DFT results

[DFT (PBEsol)] Cu2SiO4 (I-42d), +1.6% biaxial (001) strain at constant perpendicular cell length: N(E) within ~0.4 eV of EF = 0.849 states/eV per atom, electron spin polarization in an energy window around EF = -28.98 %, largest on-site spin moment = 0.397 μ_B
[optB86b-vdW] Mg6IrZn (I4/mmm), copper incorporated on the zinc sublattice, substituted fraction x = 1/9: N(E) within ~0.4 eV of EF = 0.320 states/eV per atom
[DFT (PBEsol)] TaNb2Si6 (I212121), I212121 configuration, 67% heteroatomic pairs: N(E) within ~0.4 eV of EF = 0.320 states/eV per atom, isotropic shear modulus μ (Hill approximation) = 149.9 GPa, aggregate Young's modulus Y (VRH) = 356.6 GPa, ω_max(Γ) of the simulation cell = 406.8 cm-1, E − E(C222 ordering) = 0.030 meV/atom, Poisson's ratio (Voigt–Reuss–Hill average) = 0.189
[r2SCAN meta-GGA] Hf2CrIn (P4/mmm): N(E) within ~0.4 eV of EF = 0.635 states/eV per atom
[DFT (PBEsol)] TiNbPdZn (P4mm): N(E) within ~0.4 eV of EF = 0.797 states/eV per atom
[HSE06 hybrid DFT] CaYRhPd (F-43m): N(E) within ~0.4 eV of EF = 0.358 states/eV per atom
[r2SCAN meta-GGA] Nb4VSi3 (C2/c): N(E) within ~0.4 eV of EF = 0.566 states/eV per atom
[r²SCAN+rVV10] Co3Ga3Ge (R-3m): N(E) within ~0.4 eV of EF = 0.395 states/eV per atom, electron spin polarization in an energy window around EF = 11.43 %, largest on-site spin moment = 0.584 μ_B
[r2SCAN meta-GGA] Ni2Si3 (P-4c2): N(E) within ~0.4 eV of EF = 0.362 states/eV per atom
[r²SCAN+D3(BJ)] Ta3WIr4 (Pmmm), silver incorporated on the iridium sublattice (next to 4 Ir and 8 Ta), substituted fraction x = 1/16: N(E) within ~0.4 eV of EF = 0.573 states/eV per atom
[DFT (PBEsol)] Y5Ru4Ga (P4/mmm), neutral yttrium vacancy (8-fold site), cell size N_atoms = 40: N(E) within ~0.4 eV of EF = 0.859 states/eV per atom
[r2SCAN meta-GGA] Nb5Bi (C2/m), antimony incorporated on the bismuth sublattice, substituted fraction x = 1/4: N(E) within ~0.4 eV of EF = 0.759 states/eV per atom